Calculated properties

At the DFT-r2SCAN level, rhombohedral Y2Pt6B [R-3m] shows a plasma frequency of 3.64 eV, a rms Fermi velocity of 6.35 ×10⁵ m/s, a resistivity times mean free path of 24.9 ×10⁻¹⁶ Ω m², a lowest plasma frequency of 3.22 eV, a highest plasma frequency of 4.36 eV and a resistivity times mean free path along best axis of 18.3 ×10⁻¹⁶ Ω m². At the DFT-r2SCAN level, La3Ir7Zn2 [R-3m] shows a plasma frequency of 1.92 eV, a rms Fermi velocity of 2.66 ×10⁵ m/s, a resistivity times mean free path of 38.1 ×10⁻¹⁶ Ω m², a lowest plasma frequency of 1.91 eV, a highest plasma frequency of 1.92 eV and a resistivity times mean free path along best axis of 35.9 ×10⁻¹⁶ Ω m². At the DFT-r2SCAN level, SrRhIrSn2 [P4/nmm] shows a plasma frequency of 3.73 eV, a rms Fermi velocity of 5.04 ×10⁵ m/s, a resistivity times mean free path of 18.7 ×10⁻¹⁶ Ω m², a lowest plasma frequency of 2.25 eV, a highest plasma frequency of 4.29 eV and a resistivity times mean free path along best axis of 14.2 ×10⁻¹⁶ Ω m². According to DFT-r2SCAN, Ti2TaSn [Cmcm] has a plasma frequency of 3.07 eV, a rms Fermi velocity of 2.72 ×10⁵ m/s, a resistivity times mean free path of 15.0 ×10⁻¹⁶ Ω m², a lowest plasma frequency of 2.83 eV, a highest plasma frequency of 3.39 eV and a resistivity times mean free path along best axis of 12.7 ×10⁻¹⁶ Ω m².